r²SCAN run on Pd2AgCd [No. 139] finished: atomic volume = 16.4 A^3/atom
r²SCAN run on Sc2Ir6B [No. 225] finished: mass per unit volume = 16.20 g/cm^3, energy of cohesion = 7.16 eV atom⁻¹, D(EF) = 0.39 per eV per atom
r²SCAN run on LuFe4P12 [Im-3] finished: mass per unit volume = 5.52 g/cm^3, energy above the convex hull of competing phases = 50 meV/atom, energy of cohesion = 4.25 eV atom⁻¹, D(EF) = 0.36 per eV per atom
GGA-PBE run on β-Si3N4, antimony substituting for silicon (SbSi), 1 out of 18 finished: net spin magnetisation per cell = 1 Bohr magnetons, highest spin magnetic moment among all atomic sites = 0.283 Bohr magnetons
r²SCAN+rVV10 run on CaPb6Ti7O21 [No. 99] finished: ΔEf = -2.72 eV atom⁻¹
r²SCAN+rVV10 run on HgO [P63/mmc] finished: total magnetic moment per atom = 0.00 μ_B/atom
PBEsol+DMFT at 600 K with a fixed double counting run on Co4H [No. 164], double counting: fixed, kelvin: 600 finished: spectral weight on magnetic ions normalised to the total at the poorer edge of the DMFT energy gap, assigned 0 if there is no gap or a broad band sets it = 0.0 %
r²SCAN run on CaBe4CN2 [No. 166] finished: atomic volume = 8.2 A^3/atom
rev-vdW-DF2 run on GeBiSbTe4 [No. 160], two-dimensional crystal, 1-layer (remark: doubtful) finished: cleavage energy = 0.40 J/m2
r²SCAN run on LaAuZnGe [No. 63], spin-restricted finished: bulk modulus B = 86 GPa
r²SCAN run on CePt2Si [No. 63] finished: calculated band gap = 0.00 eV
PBE+D3(BJ) run on Ta2WS6 [Cm], sheet, 1 layer finished: cleavage energy = 0.56 J/m2
HSE run on AuScS2 [No. 194] finished: calculated minimum direct band gap = 2.15 eV
GGA-PBE run on CrB-type NbB, sheared by +3.38% between the [010] and [001] axes finished: calculated band gap = 0.00 eV [expt.: unstrained NbB (B_f, Cmcm): band gap 0 eV (a metal, no gap)]
Boltzmann equation in r²SCAN run on TlSr2NbO6 [No. 14], temperature: 300 finished: mean κ_lat at T = 300 K obtained by solving the phonon Boltzmann equation with r2SCAN force constants = 2.68 W/(m·K), lattice contribution to the thermal conductivity along the least conducting axis at 300 K, calculated by solving the BTE with the r²SCAN functional = 2.55 W/(m·K), lattice thermal conductivity anisotropy ratio κ_max/κ_min at 300 K (BTE, r2SCAN) = 1.13
GGA-PBE run on KBiO3 [No. 148] finished: total magnetic moment per atom = 0.00 μ_B/atom
r²SCAN run on PbTh2O4F2 [No. 164] finished: atomic volume = 15.4 A^3/atom
GGA-PBE run on Au, (211) face finished: E_surf = 0.82 J/m2 [expt.: Au (Fm-3m): mean surface energy 1.39 J/m² (at the melting point)]
LDA run on h-ScN [P63/mmc] (remark: doubtful: the gap is so narrow that the bands may be inverted) finished: hole effective mass mh* harmonically averaged over directions = 0.330 m_e
r²SCAN run on LiTi2Tc [No. 225] finished: mass per unit volume = 5.58 g/cm^3, energy of cohesion = 4.44 eV atom⁻¹, D(EF) = 1.032 per eV per atom
spin-polarised PBEsol run on Ru/Co3/Rh1/Ag2 stack finished: surface work function = 4.80 eV, capping-layer work of separation W_sep = 5.34 J/m2
HSE06@PBE run on Li7NbO6 [R3], +2% biaxial strain in the (0001) plane, other dimensions held finished: calculated direct gap Eg,dir = 6.019 eV
r²SCAN+D4 run on TaTe2Br6 [No. 2] finished: total magnetic moment per atom = 0.00 μ_B/atom
GGA-PBEsol run on AlN, (10-10) biaxial strain, ε = +0.5% finished: c-axis length = 5.014 Å, mass per unit volume = 3.226 g/cm^3, ⟨dNN⟩ = 1.895 Å, shortest bond length from N to its first coordination sphere = 1.895 Å, longest N bond length in the first coordination shell = 1.910 Å, out-of-plane strain normal to (10-10) = -0.319 % [expt.: AlN (hexagonal, P63mc): a = 3.111, c = 4.974 Å (ceramic, after sintering at 4.95 GPa and 1700 C, X-ray diffraction); unstrained AlN (hexagonal, P63mc): density 3.25 g/cm³ (293 K)]